Simulation summary

According to PBE, Ge7 Sn1 [R3m] has a unit cell volume (hexagonal axes) of 627.4 Å³ and a number of atoms in the cell of 24. At the r²SCAN+rVV10 level, CoTe$_2$ (cobalt ditelluride) [P$\bar{3}$m1] shows a volume of the conventional unit cell of 67.41 Å³ and a number of atoms in the cell of 3. According to PBEsol, Ag2 Ga2 S3 Se1 [P1] has a unit cell volume (16 atoms) of 347.6 Å³. According to BEEF-vdW, Al1 Bi2 Mn1 O6 [R3] has a unit cell volume (hexagonal axes) of 366.9 Å³ and a number of atoms in the cell of 30. At the OFR2 level, Sc2TiO [P63/mmc] shows a unit-cell volume (8 atoms) of 125.8 Å³ and a volume per atom of 15.72 Å³. According to r²SCAN+rVV10, Zr3Pd4As4 [I-42m] has a cell volume of 441.3 Å³ and a number of atoms in the cell of 22. According to r²SCAN+rVV10, Br4 Cl2 Pd1 Rb2 [I4/mmm] has a volume of the conventional unit cell (18 atoms) of 523.1 Å³ and a volume per atom of 29.06 Å³. According to AM05, Cl6 Ge1 Sn1 Tl2 [Pm] has a unit cell volume of 293.6 Å³ and a number of formula units Z of 1.